## KNaTa2O6 in P4/mmm
r²SCAN results
cell volume V: 125.4 Å³
number of formula units Z: 1